DFT results

- orthorhombic TbAsSe in Pnma: r²SCAN isochoric heat capacity (50 K) 26.4 J/(mol K), isochoric heat capacity (100 K) 54.3 J/(mol K), isochoric heat capacity (200 K) 68.7 J/(mol K), isochoric heat capacity (298 K) 72.0 J/(mol K), isochoric heat capacity (600 K) 74.1 J/(mol K), isochoric heat capacity (1000 K) 74.7 J/(mol K)
- orthorhombic Ca2SnO4 in Imma: r²SCAN isochoric heat capacity (50 K) 16.1 J/(mol K), isochoric heat capacity (100 K) 52.5 J/(mol K), isochoric heat capacity (200 K) 110.6 J/(mol K), isochoric heat capacity (298 K) 138.6 J/(mol K), isochoric heat capacity (600 K) 164.5 J/(mol K), isochoric heat capacity (1000 K) 170.8 J/(mol K)
- double perovskite Ba2LuRuO6: r²SCAN isochoric heat capacity (50 K) 46 J/(mol K), isochoric heat capacity (100 K) 106 J/(mol K), isochoric heat capacity (200 K) 174 J/(mol K), isochoric heat capacity (298 K) 205 J/(mol K), isochoric heat capacity (600 K) 236 J/(mol K), isochoric heat capacity (1000 K) 244 J/(mol K)
- Ti3Sn7O20 in Cmmm: r²SCAN isochoric heat capacity (50 K) 60 J/(mol K), isochoric heat capacity (100 K) 198 J/(mol K), isochoric heat capacity (200 K) 426 J/(mol K), isochoric heat capacity (298 K) 555 J/(mol K), isochoric heat capacity (600 K) 687 J/(mol K), isochoric heat capacity (1000 K) 726 J/(mol K)
- trigonal WTeSe in P-3m1: r2SCAN+rVV10 isochoric heat capacity (50 K) 21.0 J/(mol K), isochoric heat capacity (100 K) 47.4 J/(mol K), isochoric heat capacity (200 K) 65.7 J/(mol K), isochoric heat capacity (298 K) 70.5 J/(mol K), isochoric heat capacity (600 K) 73.8 J/(mol K), isochoric heat capacity (1000 K) 74.4 J/(mol K)
- orthorhombic CdUO4 in Cmmm: r²SCAN isochoric heat capacity (50 K) 27.0 J/(mol K), isochoric heat capacity (100 K) 61.2 J/(mol K), isochoric heat capacity (200 K) 102.6 J/(mol K), isochoric heat capacity (298 K) 122.4 J/(mol K), isochoric heat capacity (600 K) 141.6 J/(mol K), isochoric heat capacity (1000 K) 146.4 J/(mol K)
- Co5AlO8 in R-3m: r2SCAN+U isochoric heat capacity (50 K) 14 J/(mol K), isochoric heat capacity (100 K) 63 J/(mol K), isochoric heat capacity (200 K) 169 J/(mol K), isochoric heat capacity (298 K) 239 J/(mol K), isochoric heat capacity (600 K) 315 J/(mol K), isochoric heat capacity (1000 K) 336 J/(mol K)
- rhombohedral Ni3PdO6 in R3: r2SCAN+U isochoric heat capacity (50 K) 13 J/(mol K), isochoric heat capacity (100 K) 56 J/(mol K), isochoric heat capacity (200 K) 136 J/(mol K), isochoric heat capacity (298 K) 183 J/(mol K), isochoric heat capacity (600 K) 229 J/(mol K), isochoric heat capacity (1000 K) 242 J/(mol K)
- LaAuOS in Cmme: r²SCAN isochoric heat capacity (50 K) 32.0 J/(mol K), isochoric heat capacity (100 K) 56.8 J/(mol K), isochoric heat capacity (200 K) 81.2 J/(mol K), isochoric heat capacity (298 K) 90.0 J/(mol K), isochoric heat capacity (600 K) 97.2 J/(mol K), isochoric heat capacity (1000 K) 98.8 J/(mol K)
- cubic Mg3NF3 in Pm-3m: r²SCAN isochoric heat capacity (50 K) 9.8 J/(mol K), isochoric heat capacity (100 K) 49.0 J/(mol K), isochoric heat capacity (200 K) 110.6 J/(mol K), isochoric heat capacity (298 K) 138.6 J/(mol K), isochoric heat capacity (600 K) 163.8 J/(mol K), isochoric heat capacity (1000 K) 170.8 J/(mol K)
- triclinic SrVO3 in P-1: r2SCAN+U isochoric heat capacity (50 K) 19.5 J/(mol K), isochoric heat capacity (100 K) 45.5 J/(mol K), isochoric heat capacity (200 K) 78.5 J/(mol K), isochoric heat capacity (298 K) 96.0 J/(mol K), isochoric heat capacity (600 K) 115.5 J/(mol K), isochoric heat capacity (1000 K) 121.0 J/(mol K)
- monoclinic La13Gd3O24 in C2: r²SCAN isochoric heat capacity (50 K) 168 J/(mol K), isochoric heat capacity (100 K) 428 J/(mol K), isochoric heat capacity (200 K) 736 J/(mol K), isochoric heat capacity (298 K) 860 J/(mol K), isochoric heat capacity (600 K) 960 J/(mol K), isochoric heat capacity (1000 K) 984 J/(mol K)